Computed values

When a (101)-oriented surface of tetragonal YNbO4 (YO-terminated, with O, O, Nb, O, O, Nb, O, O, YO and O beneath, from the bulk band edges) is calculated with DFT (r2SCAN), the surface electron affinity is 1.4 eV.
When a (100)-oriented surface of SrBiS2F [P4/nmm] (SrBiS2F-terminated, with SrBiS2F beneath, from the bulk band edges) is calculated with hybrid DFT (HSE06), the surface electron affinity is 3.8 eV.
When a (11-20)-oriented surface of HgZn3S3Se [R3m] (3.9 Å slab) is calculated with hybrid DFT (HSE06), the surface electron affinity is 3.4 eV.
When a (010)-oriented surface of BaCaSn2O6 [Pmn21] (terminated by 2 O, with BaSn2O beneath, from the bulk band edges) is calculated with DFT (r2SCAN), the surface electron affinity is 3.7 eV.